Within r²SCAN, Y2Mg2Zn15 (R-3m) is found to have a cell volume V (hexagonal axes, Z = 3) of 914.3 Å³ and a volume per atom of 16.04 Å³. Ru6MoNb (P4/mmm, no. 123) was studied in r²SCAN, where its unit cell volume equals 114.5 Å³, its number of atoms in the cell equals 8 and its volume per atom equals 14.31 Å³.